formula	symmetry	case	method	remark	result
Ni2TaAl	P63/mmc	-	r²SCAN	-	E$_{form}$ -0.49 eV per atom
Ag$_3$Sn(100) [Pmmn] on top of magnesium germanide (111) [Fm$\bar{3}$m]	-	-	r²SCAN+rVV10	this method failed a lab check: work of separation	work of separation (WoS) 0.99 J/m^2
AlHf$_4$Si$_4$	#12	-	r²SCAN	-	lightness (L*) 76; CIE 1976 a* coordinate 1; CIELAB b* (+ yellow, − blue) 2; CIELAB chroma 2
SiS$_2$O$_8$	#12	temperature: 300 K	r²SCAN+rVV10	-	50% quantile of the κ$_L$-weighted phonon frequency distribution 132 cm^-1; 90% quantile of the κ$_L$-weighted phonon frequency distribution 286 cm^-1
Ta6S	C2/c	-	r²SCAN	-	⟨V$_{Bader}$⟩(Ta) 17.7 Å3; ⟨V$_{Bader}$⟩(S) 16.6 Å3
C$_6$H$_{12}$N$_2$O$_5$S	#2	-	r²SCAN+rVV10	-	44 component of the elastic stiffness tensor in Voigt notation 10.5 GPa; 55 component of the elastic stiffness tensor in Voigt notation 10.0 GPa; 66 component of the elastic stiffness tensor in Voigt notation 10.1 GPa; 14 component of the elastic stiffness tensor in Voigt notation 2.6 GPa; 15 component of the elastic stiffness tensor in Voigt notation 5.1 GPa; 16 component of the elastic stiffness tensor in Voigt notation -5.5 GPa
ordered MgSe$_{0.2}$Te$_{0.8}$	#82	-	GGA-PBEsol	-	Θ$_D$ (elastic) 192.0 K
AlZn$_2$CuS$_4$	#121	N substituting for S	DD-RSH-CAM	further charges may be stable	(0/−) defect level above the top of the valence band 2.04 eV; (0/−) defect level below the bottom of the conduction band 1.89 eV